Simulation summary

| formula | symmetry | functional | total spin moment M_spin with spin–orbit coupling (SOC) [μB per formula unit] |
|---|---|---|---|
| BaMg₂IrIn | P4/mmm | r²SCAN | 0.27 |